Simulation summary

FePb$_4$ (P4/mcc, #124) was studied in MS1 (remark: doubtful), where its volume of the conventional unit cell (Z = 2) equals 265.4 Å³. Within DFT (PBEsol), MnNi$_3$Pt$_4$ (I4/mmm, #139) is found to have a volume of the conventional unit cell (16 atoms) of 208.4 Å³. GeNa$_2$S$_3$ (Cmc2$_1$, #36) was studied in MACE-MPA-0+D3(BJ) (machine-learned potential), where its volume of the conventional unit cell equals 585.8 Å³ and its number of formula units Z equals 4. Mn$_9$O$_{16}$V$_3$ (C2, #5) was studied in PBE+U, where its volume of the conventional unit cell equals 668.6 Å³ and its number of atoms in the cell equals 56. Within r2SCAN meta-GGA, Ir$_2$MnTa (P4/mmm, #123) is found to have a volume of the conventional unit cell of 59.24 Å³, a number of atoms in the cell of 4 and a volume per atom of 14.81 Å³. Within r2SCAN meta-GGA, MoW$_7$ (Im$\bar{3}$m, #229) is found to have a volume of the conventional unit cell of 254.2 Å³ and a number of formula units Z of 2. Within r2SCAN meta-GGA, Al$_3$MnRu$_2$ (P4/mmm, #123) (remark: doubtful) is found to have a volume of the conventional unit cell (6 atoms) of 81.36 Å³. Within HSE06 hybrid DFT, Mg$_4$Pd$_3$Pt$_5$Zr$_4$ (Cm, #8) is found to have a volume of the conventional unit cell (32 atoms) of 569.0 Å³ and a volume per atom of 17.78 Å³.